First-principles data

CuPt$_3$La$_2$P$_4$ (P$\bar{4}$m2) / r2SCAN meta-GGA / formation energy relative to the convex hull 82 meV atom⁻¹ / cohesive energy 5.32 eV/atom / density of states at the Fermi level 0.24 per eV per atom / band value of the electronic specific heat coefficient 5.6 mJ/(mol K²) / density 9.80 g/cc / formation energy per atom including spin-orbit coupling -1.077 eV/atom
ZnSc$_2$Si$_2$ (P4/mbm) / r2SCAN meta-GGA / formation energy relative to the convex hull 5 meV atom⁻¹ / cohesive energy 4.48 eV/atom / density of states at the Fermi level 0.25 per eV per atom / band value of the electronic specific heat coefficient 2.90 mJ/(mol K²) / density 4.08 g/cc
LuPdSn (P-62m) / r2SCAN meta-GGA / formation energy relative to the convex hull 0.0 meV atom⁻¹ / cohesive energy 4.82 eV/atom / density of states at the Fermi level 0.38 per eV per atom / band value of the electronic specific heat coefficient 2.67 mJ/(mol K²) / density 10.64 g/cc / formation energy per atom including spin-orbit coupling -0.917 eV/atom
In$_3$Ag$_8$La (P3m1) / r2SCAN meta-GGA / formation energy relative to the convex hull 91 meV atom⁻¹ / cohesive energy 2.95 eV/atom / density of states at the Fermi level 0.27 per eV per atom / band value of the electronic specific heat coefficient 7.7 mJ/(mol K²) / density 9.02 g/cc
Ga$_4$Cu$_3$PdCa$_2$ (P$\bar{4}$m2) / r2SCAN meta-GGA / formation energy relative to the convex hull 25 meV atom⁻¹ / cohesive energy 3.57 eV/atom / density of states at the Fermi level 0.42 per eV per atom / band value of the electronic specific heat coefficient 10.0 mJ/(mol K²) / density 6.16 g/cc
La$_4$CaSe$_5$ (I4/m) / r2SCAN+rVV10 / formation energy relative to the convex hull 26 meV atom⁻¹ / cohesive energy 5.52 eV/atom / density of states at the Fermi level 0.48 per eV per atom / band value of the electronic specific heat coefficient 11.4 mJ/(mol K²) / density 5.95 g/cc
Sb$_2$I$_2$F$_{11}$ (C2) / r2SCAN+rVV10 / formation energy relative to the convex hull 6 meV atom⁻¹ / cohesive energy 3.33 eV/atom / density of states at the Fermi level 0.18 per eV per atom / band value of the electronic specific heat coefficient 6.3 mJ/(mol K²) / density 4.56 g/cc / formation energy per atom including spin-orbit coupling -2.118 eV/atom [observed: Sb2I2F11 (phase not stated): density 3.92 g/cm³ (X-ray density, single crystal X-ray diffraction)]
La$_4$Sb$_2$AsTe (P2/m) / r2SCAN+rVV10 / formation energy relative to the convex hull 24 meV atom⁻¹ / cohesive energy 5.21 eV/atom / density of states at the Fermi level 0.28 per eV per atom / band value of the electronic specific heat coefficient 5.28 mJ/(mol K²) / density 6.28 g/cc / formation energy per atom including spin-orbit coupling -1.702 eV/atom
Pd$_2$YGeSi (P4/nmm) / r2SCAN meta-GGA / formation energy relative to the convex hull 44 meV atom⁻¹ / cohesive energy 5.04 eV/atom / density of states at the Fermi level 0.49 per eV per atom / band value of the electronic specific heat coefficient 5.70 mJ/(mol K²) / density 7.54 g/cc
Ni$_9$MoSc$_2$ (P4/mmm) / r2SCAN meta-GGA / formation energy relative to the convex hull 27 meV atom⁻¹ / cohesive energy 4.89 eV/atom / density of states at the Fermi level 0.32 per eV per atom / band value of the electronic specific heat coefficient 9.2 mJ/(mol K²) / density 8.17 g/cc
SrAu6Ge3 (R3) / r2SCAN meta-GGA / formation energy relative to the convex hull 100 meV atom⁻¹ / cohesive energy 3.59 eV/atom / density of states at the Fermi level 0.41 per eV per atom / band value of the electronic specific heat coefficient 9.7 mJ/(mol K²) / density 11.46 g/cc / formation energy per atom including spin-orbit coupling -0.196 eV/atom
Sn$_3$NbTi$_{12}$ (Pmmm) / r2SCAN meta-GGA / formation energy relative to the convex hull 30 meV atom⁻¹ / cohesive energy 4.76 eV/atom / density of states at the Fermi level 0.98 per eV per atom / band value of the electronic specific heat coefficient 36.8 mJ/(mol K²) / density 5.91 g/cc / formation energy per atom including spin-orbit coupling -0.232 eV/atom
orthorhombic NiMnGe / r2SCAN meta-GGA / formation energy relative to the convex hull 14 meV atom⁻¹ / cohesive energy 4.24 eV/atom / density of states at the Fermi level 0.45 per eV per atom / band value of the electronic specific heat coefficient 3.18 mJ/(mol K²) / density 7.83 g/cc
Al$_2$CuZr$_4$ (I4mm) / r2SCAN meta-GGA / formation energy relative to the convex hull 83 meV atom⁻¹ / cohesive energy 5.14 eV/atom / density of states at the Fermi level 0.67 per eV per atom / band value of the electronic specific heat coefficient 10.99 mJ/(mol K²) / density 5.95 g/cc
Fe$_2$ScSiC (Cmcm) / r2SCAN meta-GGA / formation energy relative to the convex hull 6 meV atom⁻¹ / cohesive energy 5.55 eV/atom / density of states at the Fermi level 0.36 per eV per atom / band value of the electronic specific heat coefficient 4.20 mJ/(mol K²) / density 5.27 g/cc
La3Ir2In3 (P-62m) / r2SCAN meta-GGA / formation energy relative to the convex hull 75 meV atom⁻¹ / cohesive energy 4.84 eV/atom / density of states at the Fermi level 0.72 per eV per atom / band value of the electronic specific heat coefficient 13.52 mJ/(mol K²) / density 9.24 g/cc / formation energy per atom including spin-orbit coupling -0.670 eV/atom